We ran HSE06 on HfZr2VN4 (Pmm2) and found that its highest spin moment of any atom is 2.263 μB.